formula; space group; functional; result
monoclinic PaAu3Mg2O6; C2/m; r²SCAN; "unit cell volume 337.2 Å³; number of formula units Z 2"
monoclinic Pd2Gd3; P21/c; r²SCAN; "volume of the unit cell 245.2 Å³; number of formula units Z 2"